Simulation summary

Crystal & Space group & System & experiment & Functional & Result \\
\hline
Sc7BCl12 (10-10) surface & R3 & top layer Cl, then Cl, Cl, Sc (out of ScCl), Cl, Sc, Cl, ScCl and ScB, from the bulk band edges & - & HSE & surface electron affinity 3.42 eV \\
Mn-Ag-Zn compound MnAgZn4 & P4/mmm & - & - & r²SCAN & unscreened Drude ħω_p 6.53 eV; minimum unscreened ħω_p over polarizations 6.20 eV; first (lowest) plasmon energy 12.07 eV; −ε′/ε″ (633 nm) 0.44; solar absorptance of an opaque sample 28 %; T_vis of a 10 nm film 19 % \\
V-Mo compound V3Mo5 & P4/mmm & - & - & r²SCAN & C11 443 GPa; C12 146 GPa; C13 152 GPa; C33 438 GPa; C44 65.0 GPa; C66 70.7 GPa \\
Ca2Mg2As2O & I4/mmm & holes in the valence band & - & HSE06 + SOC & maximum power factor per unit relaxation time (PF/τ) for Seebeck magnitudes ≥ 100 μV/K at room temperature 9.0 ×10¹⁰ W/(m K² s) \\
fluorite-type SrCl2 & Fm-3m & +1.2% biaxial strain in the (111) plane & unstrained SrCl2 (Fm-3m): thermal conductivity 2.2074 W/(m K) (ceramic, 299.01 K, hot pressed with 3 vol% TiO2, corrected for TiO2 and radiation, radial heat flow), thermal conductivity 2.11 W/(m K) (ceramic, 300 K, hot-pressed, impure, corrected for 3 vol% TiO2 opacifier) & r²SCAN & wavenumber of the lowest-lying optical phonon at the Brillouin zone centre (negative if imaginary) 132.9 1/cm; lattice thermal conductivity at room temperature, averaged over x, y and z 2.503 W/m-K; κ_L (⊥ c, 300 K) 2.401 W/m-K; lattice thermal conductivity in the c direction at room temperature 2.708 W/m-K; mean phonon thermal conductivity κ_ph at room temperature, excluding phonon-isotope scattering 2.519 W/m-K \\
erbium copper silicide Er3Cu4Si4 & Immm & - & - & r²SCAN & bulk modulus B_0 119 GPa \\
ErV2Al20 & Fd-3m & - & - & r²SCAN & formation energy per atom -0.21 eV per atom \\
strontium indium tantalum oxide Sr2InTaO6 & C2/m & electron self-trapping & - & r²SCAN & energy gain of the trapped state over the delocalized state 0.34 eV; E_c − E_t 1.38 eV; lattice deformation energy 1.04 eV \\